Simulation summary

Rb2Ba2Mg7Ga4F24 (Fd-3m)
functional: r2SCAN, at 300 K with vibrations
r2SCAN volume at 300 K including vibrational effects: 14.02 A^3/atom

tetragonal Zn3GeP2Se2 (P-4m2, #115)
functional: r2SCAN+rVV10, at 300 K with vibrations
r2SCAN volume at 300 K including vibrational effects: 21.19 A^3/atom

tetragonal SrPrCoO4 (I4mm, #107)
functional: r2SCAN, at 300 K with vibrations
r2SCAN volume at 300 K including vibrational effects: 12.66 A^3/atom

orthorhombic YZr4N6 (Cmcm, #63)
functional: r2SCAN, at 300 K with vibrations
r2SCAN volume at 300 K including vibrational effects: 12.88 A^3/atom

tetragonal BeZnGe2As4 (I-42m, #121)
functional: r2SCAN+rVV10, at 300 K with vibrations
r2SCAN volume at 300 K including vibrational effects: 21.01 A^3/atom

trigonal Sb3Te2 (P-3m1, #164)
functional: r2SCAN+rVV10, at 300 K with vibrations
r2SCAN volume at 300 K including vibrational effects: 32.48 A^3/atom